First-principles data

Ba4Al5 (P63/mmc) by r²SCAN -> log moment slope with log volume -0.90, hydrostatic bulk modulus 29.1 GPa
NbCoB (P-62m) by r²SCAN -> log moment slope with log volume 1.41, hydrostatic bulk modulus 263 GPa
HoFe2Si2 (I4/mmm) by r²SCAN (remark: 4f moments left out) -> log moment slope with log volume 0.72, hydrostatic bulk modulus 130 GPa
CrPd8Au2 (C2/m) by r²SCAN -> log moment slope with log volume 1.65
CoNi4Ga5 (P4/mmm) by r²SCAN -> log moment slope with log volume 2.02, hydrostatic bulk modulus 177 GPa
ZrTiCo11 (Imm2) by r²SCAN -> log moment slope with log volume 0.72, hydrostatic bulk modulus 190 GPa
CoRu3 (P-6m2) by r²SCAN -> log moment slope with log volume 1.76, hydrostatic bulk modulus 289 GPa
Ba2MgSbO6 (Fm-3m) by r²SCAN -> log moment slope with log volume 0.22
Fe7Pt (Im-3m) by r²SCAN -> log moment slope with log volume 0.40, hydrostatic bulk modulus 194 GPa
Sc4AuC2Sb (P-6m2) by r²SCAN -> log moment slope with log volume 0.78, hydrostatic bulk modulus 108 GPa
Hf3Fe8Sn (R3m) by r²SCAN -> log moment slope with log volume 1.01, hydrostatic bulk modulus 154 GPa
TiCr2B4 (Immm) by r²SCAN -> log moment slope with log volume 6.90, hydrostatic bulk modulus 196 GPa